Computed values

- TaOI₃ (tantalum oxytriiodide) in No. 12: r2SCAN+D3(BJ) density 6.110 g cm⁻³, mean NN distance 2.419 Å, a 14.73 Å, b-axis length 3.869 Å, c-axis lattice parameter 12.73 Å, conventional unit cell angle β 120.0 °
- DySiZn in No. 187: SCAN+rVV10 net magnetic moment μ 1.70 μB/atom
- CaMg₂Zn₆ in No. 71: r2SCAN Zn 3d orbital occupancy per atom 10, E_F-referenced center of mass of the occupied Zn 3d partial DOS -7.41 eV
- rhombohedral Ba₂BiO₆Sb, substitutional lead impurity at the bismuth site (Pb_Bi): HSE06 (+1/-1) transition level above the valence band 0.92 eV, (+1/-1) transition level below the conduction band 1.95 eV